DFT results

Q: What does DFT-r2SCAN give for Ta2NbC3 in P-6m2?
A: The conventional cell volume is 157.5 Å³ and the number of formula units Z is 2.

Q: What does DFT-PBEsol give for LiRuO3 in P21/m?
A: The volume of the conventional unit cell (10 atoms) is 115.5 Å³.